SrAg2SiF8 [P2/m] | r²SCAN | unit cell volume 170.5 Å³ | number of atoms in the cell 12 | volume per atom 14.21 Å³